Simulation summary

Task: estimate the r²SCAN result for NbPd₁₂Cu₆ (R3̄).
Answer: convex hull distance ΔE_hull 34 meV/atom, E_coh 4.33 eV atom⁻¹, DOS at the Fermi level 0.37 per eV per atom, bare Sommerfeld coefficient 16.5 mJ/(mol K²) and theoretical density 10.89 g/cm³